First-principles data

orthorhombic CrWO4 (space group Cmmm, orthorhombic) by r2SCAN+U => square root of the per-axis mean-square displacement (MSD) of Cr at 298 K 0.052 angstrom, square root of the per-axis mean-square displacement (MSD) of W at 298 K 0.050 angstrom, square root of the per-axis mean-square displacement (MSD) of O at 298 K 0.067 angstrom
tetragonal diiron arsenide (Fe2As) (space group P4/nmm, tetragonal) by r2SCAN => square root of the per-axis mean-square displacement (MSD) of Fe at 298 K 0.093 angstrom, square root of the per-axis mean-square displacement (MSD) of As at 298 K 0.084 angstrom
BiCu6O8 (space group Fm-3m) by r2SCAN => square root of the per-axis mean-square displacement (MSD) of Bi at 298 K 0.065 angstrom, square root of the per-axis mean-square displacement (MSD) of Cu at 298 K 0.077 angstrom, square root of the per-axis mean-square displacement (MSD) of O at 298 K 0.081 angstrom
SrLaCoO4 (space group I4mm) by r2SCAN+U => square root of the per-axis mean-square displacement (MSD) of Sr at 298 K 0.069 angstrom, square root of the per-axis mean-square displacement (MSD) of La at 298 K 0.063 angstrom, square root of the per-axis mean-square displacement (MSD) of Co at 298 K 0.052 angstrom, square root of the per-axis mean-square displacement (MSD) of O at 298 K 0.080 angstrom